Calculated properties

Within r²SCAN+rVV10, Er(0001) [P6_3/mmc]/InTaO4(010) [P2/c] is found to have a shortest distance across of 2.10 Å and an interface dipole of -0.33 eV.